DFT results

Task: estimate the r²SCAN result for NASICON-type Na4Zr2Ge3O12.
Answer: effective mass of conduction electrons within the a–b plane 0.49 m_e and me* along c 0.53 m_e

Task: estimate the r²SCAN+rVV10 result for Eu2GeSe4 (P21/m).
Answer: me* at 5° from c 0.49 m_e, electron effective mass along b 1.2 m_e and conduction-band effective mass 5° off the bc-plane normal 2.8 m_e